Computed values

With DFT (PBEsol), we obtain for Ca3CuN2O (space group P4/mmm) a computed band gap E_g of 0.00 eV.